DFT results

[r2SCAN] CaYSi2 (space group Cmcm): electric field gradient V_zz at Si = 2.52 ×10²¹ V/m², asymmetry parameter η of the Si EFG tensor = 0.81
[r2SCAN] SrCoGe2 (space group Cmcm): electric field gradient V_zz at Sr = -5.03 ×10²¹ V/m², asymmetry parameter η of the Sr EFG tensor = 0.82, unsigned quadrupole coupling constant (QCC) of Sr = 37.1 MHz, highest nuclear quadrupole resonance frequency of strontium = 5.83 MHz, electric field gradient V_zz at Co = -2.43 ×10²¹ V/m², asymmetry parameter η of the Co EFG tensor = 0.33
[r2SCAN] Ba2In2Sn7 (space group C2/m): electric field gradient V_zz at Ba = -2.19 ×10²¹ V/m², asymmetry parameter η of the Ba EFG tensor = 0.43, unsigned quadrupole coupling constant (QCC) of Ba = 12.5 MHz, highest nuclear quadrupole resonance frequency of barium = 6.45 MHz, electric field gradient V_zz at In = 10.6 ×10²¹ V/m², asymmetry parameter η of the In EFG tensor = 0.40
[r2SCAN] SrB12Cl12 (space group P31c): electric field gradient V_zz at Sr = -1.39 ×10²¹ V/m², asymmetry parameter η of the Sr EFG tensor = 0.00, unsigned quadrupole coupling constant (QCC) of Sr = 10.2 MHz, highest nuclear quadrupole resonance frequency of strontium = 1.71 MHz
[r2SCAN] MnRhAs2 (space group Pmn21): electric field gradient V_zz at Mn = -2.97 ×10²¹ V/m², asymmetry parameter η of the Mn EFG tensor = 0.57, unsigned quadrupole coupling constant (QCC) of Mn = 23.7 MHz, highest nuclear quadrupole resonance frequency of manganese = 6.73 MHz, electric field gradient V_zz at Rh = -1.98 ×10²¹ V/m², asymmetry parameter η of the Rh EFG tensor = 0.00
[r2SCAN] CaNi4C (space group P6/mmm): electric field gradient V_zz at C = -0.06 ×10²¹ V/m², asymmetry parameter η of the C EFG tensor = 0.00
[r2SCAN+rVV10] Cs2PbSnI6 (space group P4/mmm): electric field gradient V_zz at Sn = -0.54 ×10²¹ V/m², asymmetry parameter η of the Sn EFG tensor = 0.00
[r2SCAN] La4CoInBi (space group Cmcm): electric field gradient V_zz at Co = -12.5 ×10²¹ V/m², asymmetry parameter η of the Co EFG tensor = 0.01, unsigned quadrupole coupling constant (QCC) of Co = 127 MHz, highest nuclear quadrupole resonance frequency of cobalt = 27.2 MHz, electric field gradient V_zz at Bi = -9.80 ×10²¹ V/m², asymmetry parameter η of the Bi EFG tensor = 0.20
[r2SCAN+rVV10] C24H34Cl4N2O4Ti (space group P-1): electric field gradient V_zz at N = -2.94 ×10²¹ V/m², asymmetry parameter η of the N EFG tensor = 0.66, unsigned quadrupole coupling constant (QCC) of N = 1.45 MHz, highest nuclear quadrupole resonance frequency of nitrogen = 1.33 MHz, electric field gradient V_zz at Ti = -7.20 ×10²¹ V/m², asymmetry parameter η of the Ti EFG tensor = 0.22
[r2SCAN] Y2Zr (space group C2/m): electric field gradient V_zz at Zr = 5.33 ×10²¹ V/m², asymmetry parameter η of the Zr EFG tensor = 0.81, unsigned quadrupole coupling constant (QCC) of Zr = 22.7 MHz, highest nuclear quadrupole resonance frequency of zirconium = 6.19 MHz
[r2SCAN] ScNi2Ir (space group P4/mmm): electric field gradient V_zz at Sc = 1.90 ×10²¹ V/m², asymmetry parameter η of the Sc EFG tensor = 0.00, unsigned quadrupole coupling constant (QCC) of Sc = 10.1 MHz, highest nuclear quadrupole resonance frequency of scandium = 2.17 MHz, electric field gradient V_zz at Ni = -2.18 ×10²¹ V/m², asymmetry parameter η of the Ni EFG tensor = 0.97
[r2SCAN] Y3RhPd2InSn2 (space group Amm2): electric field gradient V_zz at In = -6.27 ×10²¹ V/m², asymmetry parameter η of the In EFG tensor = 0.46, unsigned quadrupole coupling constant (QCC) of In = 117 MHz, highest nuclear quadrupole resonance frequency of indium = 19.2 MHz, electric field gradient V_zz at Sn = -5.20 ×10²¹ V/m², asymmetry parameter η of the Sn EFG tensor = 0.35
[r2SCAN] CoNiZnAl (space group P4mm): electric field gradient V_zz at Co = 1.50 ×10²¹ V/m², asymmetry parameter η of the Co EFG tensor = 0.00, unsigned quadrupole coupling constant (QCC) of Co = 15.3 MHz, highest nuclear quadrupole resonance frequency of cobalt = 3.27 MHz, electric field gradient V_zz at Ni = -0.11 ×10²¹ V/m², asymmetry parameter η of the Ni EFG tensor = 0.00
[r2SCAN+U] AlTaVO6 (space group P42nm): electric field gradient V_zz at Al = 0.46 ×10²¹ V/m², asymmetry parameter η of the Al EFG tensor = 0.29, unsigned quadrupole coupling constant (QCC) of Al = 1.62 MHz, highest nuclear quadrupole resonance frequency of aluminum = 0.479 MHz, electric field gradient V_zz at Ta = 15.5 ×10²¹ V/m², asymmetry parameter η of the Ta EFG tensor = 0.14
[r2SCAN] BaRhAl6 (space group P4/mmm): electric field gradient V_zz at Ba = 5.88 ×10²¹ V/m², asymmetry parameter η of the Ba EFG tensor = 0.00, unsigned quadrupole coupling constant (QCC) of Ba = 33.6 MHz, highest nuclear quadrupole resonance frequency of barium = 16.8 MHz, electric field gradient V_zz at Rh = 1.04 ×10²¹ V/m², asymmetry parameter η of the Rh EFG tensor = 0.00
[r2SCAN] EuMgRuH6 (space group F-43m): electric field gradient V_zz at Eu = 0.00 ×10²¹ V/m², electric field gradient V_zz at Mg = 0.00 ×10²¹ V/m², electric field gradient V_zz at Ru = 0.00 ×10²¹ V/m², electric field gradient V_zz at H = 0.85 ×10²¹ V/m², asymmetry parameter η of the H EFG tensor = 0.31, unsigned quadrupole coupling constant (QCC) of H = 0.059 MHz
[r2SCAN] HfNbMn4 (space group P-3m1): electric field gradient V_zz at Hf = -7.22 ×10²¹ V/m², asymmetry parameter η of the Hf EFG tensor = 0.48, unsigned quadrupole coupling constant (QCC) of Hf = 588 MHz, highest nuclear quadrupole resonance frequency of hafnium = 123 MHz, electric field gradient V_zz at Nb = -3.01 ×10²¹ V/m², asymmetry parameter η of the Nb EFG tensor = 0.22
[r2SCAN+rVV10] LaGaSe3 (space group C2/m): electric field gradient V_zz at La = 7.69 ×10²¹ V/m², asymmetry parameter η of the La EFG tensor = 0.33, unsigned quadrupole coupling constant (QCC) of La = 38.3 MHz, highest nuclear quadrupole resonance frequency of lanthanum = 8.12 MHz, electric field gradient V_zz at Ga = 4.89 ×10²¹ V/m², asymmetry parameter η of the Ga EFG tensor = 0.84
[r2SCAN] Rb4NaHg3F12 (space group Im-3m): electric field gradient V_zz at Rb = -1.34 ×10²¹ V/m², asymmetry parameter η of the Rb EFG tensor = 0.00, unsigned quadrupole coupling constant (QCC) of Rb = 4.33 MHz, highest nuclear quadrupole resonance frequency of rubidium = 2.17 MHz, electric field gradient V_zz at Na = 0.00 ×10²¹ V/m²
[r2SCAN] LiSrAmTeO6 (space group Pc): electric field gradient V_zz at Li = -0.032 ×10²¹ V/m², asymmetry parameter η of the Li EFG tensor = 0.45, unsigned quadrupole coupling constant (QCC) of Li = 0.031 MHz, highest nuclear quadrupole resonance frequency of lithium = 0.016 MHz, electric field gradient V_zz at Sr = 5.63 ×10²¹ V/m², asymmetry parameter η of the Sr EFG tensor = 0.60
[r2SCAN+rVV10] LaScSb2 (space group R-3m): electric field gradient V_zz at La = 1.38 ×10²¹ V/m², asymmetry parameter η of the La EFG tensor = 0.00, unsigned quadrupole coupling constant (QCC) of La = 6.88 MHz, highest nuclear quadrupole resonance frequency of lanthanum = 1.47 MHz, electric field gradient V_zz at Sc = -0.08 ×10²¹ V/m², asymmetry parameter η of the Sc EFG tensor = 0.00
[r2SCAN] Sr4Au5Zn2 (space group P2/m): electric field gradient V_zz at Zn = 6.25 ×10²¹ V/m², asymmetry parameter η of the Zn EFG tensor = 0.21, unsigned quadrupole coupling constant (QCC) of Zn = 18.4 MHz, highest nuclear quadrupole resonance frequency of zinc = 5.48 MHz
[r2SCAN] Lu2MgGe2 (space group P4/mbm): electric field gradient V_zz at Lu = -6.09 ×10²¹ V/m², asymmetry parameter η of the Lu EFG tensor = 0.91, unsigned quadrupole coupling constant (QCC) of Lu = 514 MHz, highest nuclear quadrupole resonance frequency of lutetium = 100 MHz, electric field gradient V_zz at Mg = -0.31 ×10²¹ V/m², asymmetry parameter η of the Mg EFG tensor = 0.00
[r2SCAN] Nb2CoB2 (space group P4/mbm): electric field gradient V_zz at Nb = 4.12 ×10²¹ V/m², asymmetry parameter η of the Nb EFG tensor = 0.87, unsigned quadrupole coupling constant (QCC) of Nb = 31.9 MHz, highest nuclear quadrupole resonance frequency of niobium = 4.98 MHz, electric field gradient V_zz at Co = 0.52 ×10²¹ V/m², asymmetry parameter η of the Co EFG tensor = 0.00